{"formula": "TaFePd14", "sg": "P4/mmm", "xc": "r²SCAN", "net magnetic moment μ [μB per atom]": 0.30}
{"formula": "SnSi2As3", "sg": "C2/m", "xc": "optB86b-vdW", "net magnetic moment μ [μB per atom]": 0.00}
{"formula": "orthorhombic SrMnO2I", "sg": "Cmcm, #63", "xc": "r²SCAN+U", "net magnetic moment μ [μB per atom]": 0.00}
{"formula": "K3Np3HfS8", "sg": "R-3m", "xc": "r²SCAN+rVV10", "net magnetic moment μ [μB per atom]": 0.80}
{"formula": "B2 RuGa", "sg": "Pm-3m, #221", "xc": "r²SCAN", "net magnetic moment μ [μB per atom]": 0.00}
{"formula": "trigonal SrZnMnF6 (strontium zinc manganese fluoride)", "sg": "P312, #149", "xc": "r²SCAN+U", "net magnetic moment μ [μB per atom]": 0.56}
{"formula": "rhombohedral CsCuRu2O8 (cesium copper ruthenium oxide)", "sg": "R-3, #148", "xc": "r²SCAN+U", "net magnetic moment μ [μB per atom]": 0.17}
{"formula": "tetragonal LaCr2C2 (lanthanum chromium carbide)", "sg": "I4/mmm, #139", "xc": "r²SCAN", "net magnetic moment μ [μB per atom]": 0.00}
{"formula": "monoclinic Sc2Mn17C2 (scandium manganese carbide)", "sg": "C2/m, #12", "xc": "r²SCAN", "net magnetic moment μ [μB per atom]": 0.46}
{"formula": "monoclinic Na2Rh2US6 (sodium rhodium uranium sulfide)", "sg": "C2/m, #12", "xc": "r²SCAN", "net magnetic moment μ [μB per atom]": 0.00}
{"formula": "NbNi14Si", "sg": "P4/mmm", "xc": "r²SCAN", "net magnetic moment μ [μB per atom]": 0.00}
{"formula": "orthorhombic intermetallic VRh5Pt6", "sg": "Immm, #71", "xc": "r²SCAN", "net magnetic moment μ [μB per atom]": 0.05}
{"formula": "cubic Mn4Rh4CoIr3Si4", "sg": "P-43m, #215", "xc": "r²SCAN", "net magnetic moment μ [μB per atom]": 1.25}
{"formula": "triclinic CsFe3Ti3F22 (cesium iron titanium fluoride)", "sg": "P1, #1", "xc": "r²SCAN+U", "remark": "the magnetic order is undecided", "net magnetic moment μ [μB per atom]": 0.17}
{"formula": "triclinic C14H28Co3N6O20P4", "sg": "P-1, #2", "xc": "r²SCAN+rVV10", "net magnetic moment μ [μB per atom]": 0.00}
{"formula": "orthorhombic GdY3V4O16 (gadolinium yttrium vanadium oxide)", "sg": "C222, #21", "xc": "r²SCAN", "remark": "the magnetic order is undecided", "net magnetic moment μ [μB per atom]": 0.29}
{"formula": "tetragonal intermetallic BaZr2Bi2", "sg": "I4/mmm, #139", "xc": "r²SCAN+rVV10", "net magnetic moment μ [μB per atom]": 0.00}
{"formula": "rhombohedral Na3CoIn3O8 (sodium cobalt indium oxide)", "sg": "R-3m, #166", "xc": "r²SCAN+U", "net magnetic moment μ [μB per atom]": 0.07}
{"formula": "Na2Fe2OSe2", "sg": "I4/mmm", "case": "(100) surface, 10.0 Å film", "xc": "r²SCAN", "net magnetic moment μ [μB per atom]": 1.14}
{"formula": "trigonal Ca2YN2 (calcium yttrium nitride)", "sg": "P-3m1, #164", "xc": "r²SCAN", "net magnetic moment μ [μB per atom]": 0.00}
{"formula": "rhombohedral LiBa5Nb4O15 (lithium barium niobium oxide)", "sg": "R-3m, #166", "xc": "r²SCAN", "net magnetic moment μ [μB per atom]": 0.04}
{"formula": "orthorhombic Pb4Lu2O7 (lead lutetium oxide)", "sg": "Iba2, #45", "xc": "r²SCAN", "net magnetic moment μ [μB per atom]": 0.00}
{"formula": "trigonal EuMn2O3 (europium manganese oxide)", "sg": "P-3m1, #164", "xc": "r²SCAN+U", "net magnetic moment μ [μB per atom]": 0.00}
{"formula": "NaLiLa4Co2O12", "sg": "P21/c", "xc": "r²SCAN", "net magnetic moment μ [μB per atom]": 0.20}
{"formula": "tetragonal intermetallic VCoRh2", "sg": "P4/mmm, #123", "xc": "r²SCAN", "net magnetic moment μ [μB per atom]": 0.40}
{"formula": "tetragonal intermetallic LaMn2Sn2", "sg": "I4/mmm, #139", "xc": "PBEsol+SOC", "net magnetic moment μ [μB per atom]": 0.00}
{"formula": "tetragonal Ni5SiB", "sg": "P4/mmm, #123", "xc": "r²SCAN", "net magnetic moment μ [μB per atom]": 0.06}
{"formula": "monoclinic Rb2ThF7 (rubidium thorium fluoride)", "sg": "C2/c, #15", "xc": "r²SCAN", "net magnetic moment μ [μB per atom]": 0.10}
{"formula": "orthorhombic SrTaCu2As3 (strontium tantalum copper arsenide)", "sg": "Pnna, #52", "xc": "r²SCAN", "net magnetic moment μ [μB per atom]": 0.00}
{"formula": "monoclinic La8Ru2C (lanthanum ruthenium carbide)", "sg": "C2/m, #12", "xc": "r²SCAN", "net magnetic moment μ [μB per atom]": 0.02}
{"formula": "monoclinic intermetallic Ni3Cu4 (001)", "sg": "C2/m, #12", "case": "15.6 Å film", "xc": "r²SCAN", "net magnetic moment μ [μB per atom]": 0.22}
{"formula": "cubic La21Fe8C12Bi7", "sg": "Fm-3m, #225", "xc": "r²SCAN", "net magnetic moment μ [μB per atom]": 0.00}